DFT results

1. monoclinic In4Ga4SeTe7 (Pm), neutral In on the Ga site (site 2 of 4), 32 atoms per supercell, pure elements as reference: LDA (remark: doubtful: it includes the strain energy of another functional's geometry) formation energy 0.0 eV
2. monoclinic RbAgMoO4 (rubidium silver molybdenum oxide) (P21/m): r²SCAN field gradient Vzz (Rb) -3.49 ×10²¹ V/m², field gradient's asymmetry (Rb) 0.79, quadrupole coupling size (Rb) 11.3 MHz, highest NQR line (Rb) 6.19 MHz, field gradient Vzz (Ag) 8.71 ×10²¹ V/m², field gradient's asymmetry (Ag) 0.98